Calculated properties

Q: What does r2SCAN give for rhombohedral AcN₅Th₃ (R3m)?
A: The net magnetisation per formula unit is 0.00 μB.

Q: What does r2SCAN give for trigonal BaIrO₆Rh (P3̄1m)?
A: The net magnetisation per formula unit is 0.18 μB.

Q: What does PBEsol give for orthorhombic N₃Nb₂ (Pnma)?
A: The net magnetisation per formula unit is 0.00 μB.

Q: What does r2SCAN+U+rVV10 give for rocksalt quicklime?
A: The net magnetisation per formula unit is 0.00 μB.

Task: estimate the r2SCAN result for tetragonal AlFeIr₂ (P4/mmm).
Answer: net magnetisation per formula unit 4.4 μB

Q: What does LDA give for orthorhombic CoFe (Cmmm)?
A: The net magnetisation per formula unit is 4.46 μB.

Q: What does SCAN give for RuFe2Ni (P4/mmm) (remark: another spin order may be lower)?
A: The net magnetisation per formula unit is 7.06 μB.

Task: estimate the r2SCAN+rVV10 result for Pb2PoSe (R-3m).
Answer: net magnetisation per formula unit 0.00 μB

Q: What does SOGGA give for rhombohedral F₆MoNi (R3̄)?
A: The net magnetisation per formula unit is 0.00 μB.

Q: What does r2SCAN+rVV10 give for cubic ruthenium diantimonide (Pa3̄)?
A: The net magnetisation per formula unit is 0.00 μB.

Q: What does LDA give for tetragonal Mn₂Si₂Y (I4/mmm) (remark: other calculations of this phase find no net moment)?
A: The net magnetisation per formula unit is 3.23 μB.

Q: What does r2SCAN give for trigonal Al₁₁In₆Mn₃O₃₆Sc₄ (P321) (remark: the magnetic order is undecided)?
A: The net magnetisation per formula unit is 4.00 μB.

Q: What does r2SCAN give for cubic As₂Cu (Pa3̄)?
A: The net magnetisation per formula unit is 0.00 μB.

Q: What does r2SCAN+rVV10 give for Ti2CBr2 (R-3m)?
A: The net magnetisation per formula unit is 0.00 μB.

Q: What does r2SCAN give for GdO(OH) (Pnma)?
A: The net magnetisation per formula unit is 0.00 μB.

Task: estimate the TM result for ScNbMnFe (P-43m).
Answer: net magnetisation per formula unit 0.08 μB

Q: What does r2SCAN give for Hf4PdC3 (P63/mmc)?
A: The net magnetisation per formula unit is 0.00 μB.

Q: What does r2SCAN+rVV10 give for orthorhombic Ga₂MgZn₃ (Immm)?
A: The net magnetisation per formula unit is 0.00 μB.

Task: estimate the PBEsol result for trigonal S₂Se₂SnV (P3m1) (remark: another spin order may be lower).
Answer: net magnetisation per formula unit 1.04 μB

Task: estimate the r2SCAN result for Ba3ZrNb2O9 (P-3m1) (remark: the magnetic order is undecided).
Answer: net magnetisation per formula unit 0.47 μB

Task: estimate the r2SCAN+rVV10 result for tetragonal Ir₂RbSb₂ (I4/mmm).
Answer: net magnetisation per formula unit 0.00 μB

Q: What does r2SCAN give for monoclinic C₂TaTi₂ (Cm)?
A: The net magnetisation per formula unit is 0.00 μB.

Task: estimate the PBEsol result for orthorhombic B₂CoMn (Pmn2₁) (remark: other calculations of this phase find no net moment).
Answer: net magnetisation per formula unit 1.87 μB

Task: estimate the r2SCAN+U+rVV10 result for orthorhombic AgCl₅Cs₂Mn (Cmc2₁).
Answer: net magnetisation per formula unit 0.00 μB

Q: What does HSE06 give for orthorhombic AgCaSb (Pnma)?
A: The net magnetisation per formula unit is 0.00 μB.

Task: estimate the MS1 result for cubic NbNi₃ (Pm3̄m) (remark: another spin order may be lower).
Answer: net magnetisation per formula unit 0.89 μB

Q: What does r2SCAN give for hexagonal Cu₃Zn (P6̄m2)?
A: The net magnetisation per formula unit is 0.00 μB.

Q: What does PBEsol give for rhombohedral Ir₂MnZn (R3̄m)?
A: The net magnetisation per formula unit is 0.00 μB.

Q: What does r2SCAN+rVV10 give for Cs2AgInCl6 double perovskite (Fm-3m)?
A: The net magnetisation per formula unit is 0.00 μB.

Q: What does r2SCAN+rVV10 give for trigonal BaIZn (P3̄m1)?
A: The net magnetisation per formula unit is 0.00 μB.

Task: estimate the PBE+D3(BJ) result for VSe2 (P-3m1) (remark: not the ground state; doubtful).
Answer: net magnetisation per formula unit 0.51 μB

Task: estimate the r2SCAN+rVV10 result for cubic calcium iodide (Fd3̄m).
Answer: net magnetisation per formula unit 0.00 μB